Calculated properties

NiFe$_{2}$ (P$\bar{3}$m1) was studied in PBEsol, where its cell volume (6 atoms) equals 66.35 Å³.
B$_{2}$O$_{3}$ (Cc) was studied in HSE06, where its unit-cell volume (40 atoms) equals 502.8 Å³ and its volume per atom equals 12.57 Å³.